Calculated properties

We ran r2SCAN meta-GGA on Cr2Fe3Rh4 (C2/m) and found that its plasma frequency is 4.42 eV, its rms Fermi velocity is 3.53 ×10⁵ m/s, its resistivity times mean free path is 10.2 ×10⁻¹⁶ Ω m², its lowest plasma frequency is 3.47 eV, its highest plasma frequency is 5.39 eV and its resistivity times mean free path along best axis is 6.93 ×10⁻¹⁶ Ω m².
When La2InF2 (No. 139) is calculated with r2SCAN meta-GGA, the electrons per atom (filled shells, La 5d) is 1.6, the band centre from the Fermi level (filled shells, La 5d) is -2.93 eV, the electrons per atom (filled shells, La 4f) is 0.2, the band centre from the Fermi level (filled shells, La 4f) is -2.59 eV, the electrons per atom (filled shells, In 5s) is 1.2 and the band centre from the Fermi level (filled shells, In 5s) is -5.27 eV.
When HoAlO3 (Pnma) is calculated with r2SCAN meta-GGA, the density is 7.92 g/cm³ and the energy above competing phases is -6 meV/atom.
When Tl3SmY2Se6 (No. 12) is calculated with r2SCAN+rVV10, the mean Bader charge (Tl) is 0.58 e, the mean Bader charge (Sm) is 1.86 e, the mean Bader charge (Y) is 1.95 e and the mean Bader charge (Se) is -1.25 e.
We ran r2SCAN+SOC on Mn5Si3-type Zr5Si3 and found that its density of states within about 0.4 eV of the Fermi level is 0.483 states/eV per atom.
We ran r2SCAN meta-GGA on a random alloy of SrRuSbO6 (No. 162) and found that its mean nearest neighbour distances (Ru–O) is 1.95 Å and its mean nearest neighbour distances (Sb–O) is 1.99 Å.
When Ba2ZnHfS5 (No. 36) is calculated with HSE06 with spin–orbit coupling, the undoped Seebeck coefficient (900 K) is -732 μV/K.
When Sc4FeRh3 (No. 229) (double counting: fixed, bands: r2scan, kelvin: 600) is calculated with r2SCAN+DMFT at 600 K with a fixed double counting, the magnetic ions' share of the states at the poorer edge of the gap by DMFT, taken as 0 if there is no gap or a wide band sets it is 0.00 %.
When LaAg2F6 (No. 12) is calculated with r2SCAN meta-GGA (remark: elastically unstable), the elastic constant (C44) is 12.7 GPa, the elastic constant (C55) is 15.5 GPa, the elastic constant (C66) is -1.7 GPa, the elastic constant (C15) is 3.3 GPa, the elastic constant (C25) is 7.9 GPa and the elastic constant (C35) is 7.6 GPa.
When ScPd6Sn2 (No. 12) is calculated with r2SCAN meta-GGA, the reflectance (450 nm) is 50 %, the reflectance (550 nm) is 51 %, the reflectance (633 nm) is 56 % and the reflectance (650 nm) is 57 %.
We ran r2SCAN meta-GGA on ZrV4W (No. 216) and found that its net spin moment (with spin-orbit coupling) is 0.54 μB per formula unit.
When Ba2Au6Ga (P-3m1) is calculated with r2SCAN meta-GGA, the permittivity at 633 nm (ε1) is -3.3 and the permittivity at 633 nm (ε2) is 18.